First-principles data

rSCAN gives monoclinic ordered In0.25Ga0.75S (Pm, No. 6) (remark: doubtful: it includes the strain energy of another functional's geometry) an energy of mixing ΔE_mix (reference states: InS and GaS, both in space group Pnnm) of 12.54 meV/atom.